Compound, Space group, System, Method, Remark, Result
NaRhGeO4, Imma, -, r²SCAN, -, elastic constant (C11) 252 GPa; elastic constant (C12) 83.4 GPa; elastic constant (C13) 103 GPa; elastic constant (C22) 265 GPa; elastic constant (C23) 157 GPa; elastic constant (C33) 208 GPa
Y2Ni2Se, R-3m, -, r²SCAN, -, states at the Fermi level per eV per atom of its element (Y 4d) 0.41; states at the Fermi level per eV per atom of its element (Ni 3d) 0.79; states at the Fermi level per eV per atom of its element (Se 4p) 0.048
CaSiN2, Cmce, -, r²SCAN, -, hole mass (along a) 0.59 m_e; hole mass (along c) 0.76 m_e; hole mass (along b) 5.4 m_e
Fm-3m Rh2P(111) on P-3m1 MgBe2N2(0001), -, -, r2SCAN+rVV10 with HSE06 band edges, this method failed a lab check: a barrier's change between two metals on one substrate, electron barrier 3.98 eV; hole barrier 1.45 eV
HfTeH2, R3m, -, DFT-LDA, -, formation energy -0.69 eV per atom
NaRhZrO4, Imma, missing rhodium atom (v_Rh), r2SCAN with HSE06 band edges, further charges may be stable, zero phonon line (electron capture at charge -2) 1.83 eV; relaxation energy (electron capture at charge -2) 0.76 eV; mean phonon energy (electron capture at charge -2) 65 meV; lower bound on the Huang Rhys factor (electron capture at charge -2) 11.6; classical barrier to nonradiative capture (electron capture at charge -2) 0.38 eV; emission peak if radiative (electron capture at charge -2) 1.07 eV
Ca3Zn3Al8, Immm, -, r²SCAN, -, resistivity times mean free path along worst axis 24.1 ×10⁻¹⁶ Ω m²
NbV2B, Cmcm, -, r²SCAN, -, colour CIELAB (L*) 78; colour CIELAB (a*) 0.00; colour CIELAB (b*) 2; colour CIELAB (C*) 2
Li2IBr·2H2O, Pmm2, -, HSE, -, calculated band gap 5.00 eV
ordered Ba0.25Ca0.75F2, Pm-3m, temperature: 300 K, r²SCAN, -, lattice thermal conductivity 2.5 W/(m K); isotopically pure lattice thermal conductivity 2.5 W/(m K); lattice thermal conductivity in 100 nm grains 2.0 W/(m K); lattice thermal diffusivity 0.99 mm²/s; isochoric heat capacity 2.48 MJ/(m³ K); heat capacity weighted anharmonic linewidth percent of frequency 6.8
a-(Nb2O5)0.333(ZrO2)0.667, -, -, r2SCAN+rVV10, a learned potential made the glass, density 4.97 g/cm³
NaBrO2, P2_1/c, -, r²SCAN, -, electron density of states mass 4.1 m_e; effective density of conduction states at 300 K 2.1e+20 per cm³; distance to the next conduction band 0.00 eV; hole mass 5.3 m_e; hole density of states mass 9.3 m_e; effective density of valence states at 300 K 7.1e+20 per cm³